{"compound": "InAl2B2As5", "space_group": "No. 1", "system": "P1 chemical order, 63% hetero-pairs", "method": "HSE06 hybrid DFT", "ΔE relative to the Cm ordered structure (37% unlike pairs) [meV/atom]": -20.24}
{"compound": "MgMo2O4", "space_group": "No. 8", "method": "r2SCAN+U", "me* along b [m₀]": 1.6, "electron effective mass me* along the a direction [m₀]": 2.3}
{"compound": "In3Ga5Sb8", "space_group": "P-4m2", "system": "Cd substituting for In (site 2 of 2), 1 in 6", "method": "HSE06 hybrid DFT", "remark": "doubtful: it includes the strain energy of another functional's geometry", "ΔE_sub [eV]": 0.72}
{"compound": "Na2PtS2", "space_group": "Immm", "method": "r2SCAN meta-GGA", "remark": "without LO-TO splitting", "ω_max(Γ) [cm^-1]": 356}
{"compound": "Na2MgIn", "space_group": "F-43m", "method": "r2SCAN meta-GGA", "interband ε2 at 0.5 eV": 26, "interband ε2 at 0.75 eV": 24, "interband ε2 at 1 eV": 11, "interband ε2 at 1.25 eV": 4.8, "interband ε2 at 1.5 eV": 6.8, "interband ε2 at 2 eV": 35}
{"compound": "RhPd2Sn4", "space_group": "No. 12", "method": "r2SCAN meta-GGA", "interband ε2 at 0.5 eV": 76, "interband ε2 at 0.75 eV": 50, "interband ε2 at 1 eV": 42, "interband ε2 at 1.25 eV": 33, "interband ε2 at 1.5 eV": 26, "interband ε2 at 2 eV": 18}
{"compound": "Mn2VSe3", "space_group": "No. 11", "method": "r2SCAN+rVV10", "calculated band-gap energy [eV]": 0.00}
{"compound": "NaLiRuCl6", "space_group": "P-31c", "method": "r2SCAN meta-GGA", "absolute value of the nuclear quadrupole coupling constant of lithium [MHz]": 0.016, "position of the highest-frequency peak in the lithium NQR spectrum [MHz]": 0.008, "electric field gradient Vzz at Ru [×10²¹ V/m²]": 20.8, "Ru quadrupolar asymmetry parameter ηQ": 0.02, "absolute value of the nuclear quadrupole coupling constant of ruthenium [MHz]": 231, "position of the highest-frequency peak in the ruthenium NQR spectrum [MHz]": 69.3}
{"compound": "Sn3S4", "space_group": "C2/m", "system": "interstitial Na", "method": "the study of a defect (r2SCAN+rVV10, against HSE06's band edges)", "defect formation enthalpy at mid-gap EF under the growth conditions most favourable to the defect [eV]": -0.28, "ΔEf of the interstitial (EF at mid-gap, μ of the pure element) [eV]": -2.40}
{"compound": "TlSe-type In0.5Ga0.5Te", "space_group": "No. 140", "system": "holes", "method": "HSE06+SOC", "(PF/τ)_max (900 K, abs(S) ≥ 100 μV/K) [×10¹⁰ W/(m K² s)]": 15}
{"compound": "PdAu2Zn6", "space_group": "No. 12", "method": "r2SCAN meta-GGA", "number of electrons in occupied 4d states per Pd atom": 9.6, "Pd 4d-band center vs. EF (occupied states) [eV]": -3.63, "number of electrons in occupied 5d states per Au atom": 9.8, "Au 5d-band center vs. EF (occupied states) [eV]": -5.31, "number of electrons in occupied 3d states per Zn atom": 10, "Zn 3d-band center vs. EF (occupied states) [eV]": -7.88}
{"compound": "Ba2Pd4AuBi3", "space_group": "No. 115", "method": "r2SCAN+rVV10", "mean Bader atomic volume of barium [Å^3]": 26.4, "mean Bader atomic volume of palladium [Å^3]": 22.5, "mean Bader atomic volume of gold [Å^3]": 24.9, "mean Bader atomic volume of bismuth [Å^3]": 27.5}
{"compound": "BaTiSiO5", "space_group": "C2/c", "method": "r2SCAN meta-GGA", "calculated density [g/cc]": 4.68}
{"compound": "PbNi(SeO3)2", "space_group": "No. 36", "method": "HSE06 hybrid DFT", "calculated band-gap energy [eV]": 4.82}
{"compound": "ordered Ba0.5Sr0.5InSn", "space_group": "No. 194", "method": "r2SCAN meta-GGA", "number of electrons in occupied 5s states per Sn atom": 1.4, "Sn 5s-band center vs. EF (occupied states) [eV]": -7.50, "number of electrons in occupied 5p states per Sn atom": 3.3, "Sn 5p-band center vs. EF (occupied states) [eV]": -2.24}
{"compound": "PdCuAl2", "space_group": "No. 123", "method": "r2SCAN meta-GGA", "absolute value of the nuclear quadrupole coupling constant of copper [MHz]": 6.21, "position of the highest-frequency peak in the copper NQR spectrum [MHz]": 3.11, "electric field gradient Vzz at Al [×10²¹ V/m²]": -0.14, "Al quadrupolar asymmetry parameter ηQ": 0.00, "absolute value of the nuclear quadrupole coupling constant of aluminum [MHz]": 0.482, "position of the highest-frequency peak in the aluminum NQR spectrum [MHz]": 0.145}
{"compound": "ScGaSn2", "space_group": "No. 123", "method": "r2SCAN meta-GGA", "interband ε2 at 0.5 eV": 103, "interband ε2 at 0.75 eV": 85, "interband ε2 at 1 eV": 63, "interband ε2 at 1.25 eV": 47, "interband ε2 at 1.5 eV": 39, "interband ε2 at 2 eV": 25}
{"compound": "C18H14ClNO2", "space_group": "No. 4", "method": "r2SCAN+rVV10 shifted to the HSE06 gap", "photon energy at which the direct absorption coefficient reaches 1 μm⁻¹ [eV]": 3.92, "calculated absorption onset relative to the band gap [eV]": 0.05, "photon energy at which the direct absorption coefficient reaches 10 μm⁻¹ [eV]": 3.92, "absorption coefficient at 589 nm from direct transitions [per μm]": 0.00, "η_max of an ideal 0.5 μm thick solar cell (direct transitions only) [%]": 0.1}
{"compound": "PbTeO3", "space_group": "P41", "method": "HSE06+D3", "total magnetic moment per atom [Bohr magnetons per atom]": 0.00}
{"compound": "Nb6Zn7", "space_group": "No. 166", "method": "r2SCAN meta-GGA", "calculated density [g/cc]": 8.40, "energy relative to the most stable decomposition products [meV/atom]": -17, "cohesive energy of the solid [eV atom⁻¹]": 3.97, "electronic density of states at the Fermi level N(EF) [per eV per atom]": 0.35}
{"compound": "BaPdO3", "space_group": "No. 194", "method": "DFT (PBEsol)", "calculated band-gap energy [eV]": 1.38}
{"compound": "RbNaSeO3", "space_group": "P-3m1", "method": "r2SCAN meta-GGA", "mean Bader effective charge QB of Rb [e]": 0.84, "mean Bader effective charge QB of Na [e]": 0.90, "mean Bader effective charge QB of Se [e]": 1.94, "mean Bader effective charge QB of O [e]": -1.23}
{"compound": "cristobalite-like germanium(IV) selenide", "space_group": "No. 122", "method": "r2SCAN+rVV10", "mean Bader atomic volume of germanium [Å^3]": 15.7, "mean Bader atomic volume of selenium [Å^3]": 32.6}
{"compound": "Ta2NbRh3", "space_group": "Pmma", "method": "r2SCAN meta-GGA", "distance between the nearest niobium and rhodium atoms [Å]": 2.73, "distance between the nearest tantalum and rhodium atoms [Å]": 2.73}
{"compound": "NaCu3TiS4", "space_group": "P-43m", "method": "TASK", "hole eff. mass (directional harmonic avg.) [m₀]": 0.902}
{"compound": "AsSb3STe5", "space_group": "No. 160", "method": "SCAN+rVV10", "formation energy from the elements [eV atom⁻¹]": -0.08}
{"compound": "Cs2Tb6N2Te7", "space_group": "No. 12", "method": "r2SCAN+rVV10 and r2SCAN", "mean polar LO phonon energy [meV]": 23}
{"compound": "Mn2Ir", "space_group": "No. 63", "method": "r2SCAN meta-GGA", "mean atomic volume [A^3/atom]": 13.8}
{"compound": "Tl3BiPo", "space_group": "P21/m", "method": "r2SCAN+rVV10", "plasma energy [eV]": 0.93, "Fermi velocity vF (rms) [×10⁵ m/s]": 3.73, "ρ0 × λ [×10⁻¹⁶ Ω m²]": 227, "minimum plasma energy ħω_p [eV]": 0.81, "largest principal plasma frequency [eV]": 1.03, "resistivity scaling figure of merit ρλ for the best axis [×10⁻¹⁶ Ω m²]": 184}
{"compound": "AgBi3O2(PO4)2", "space_group": "No. 1", "system": "Bi(Ag), in equilibrium with the competing phases the host would decompose into", "method": "r2SCAN with HSE06 band edges", "remark": "further charges may be stable", "charge-state +2 formation energy (EF at the VB maximum) [eV]": -2.57, "charge-state +1 formation energy (EF at the VB maximum) [eV]": 0.04}
{"compound": "Y6MoO12", "space_group": "R-3", "system": "interstitial Y", "method": "HSE06 hybrid DFT", "remark": "further charges may be stable", "charge-state transition level (3+/2+) referenced to the VBM [eV]": 2.44, "charge-state transition level (3+/2+) under the CBM [eV]": 1.41, "charge-state transition level (2+/+) referenced to the VBM [eV]": 3.43, "charge-state transition level (2+/+) under the CBM [eV]": 0.43}
{"compound": "hexagonal NbN(10-10)/PbTe(100)", "method": "r2SCAN+rVV10 with HSE06 band edges", "remark": "this method failed a lab check: a barrier's change between two metals on one substrate", "hole injection barrier [eV]": -0.0810}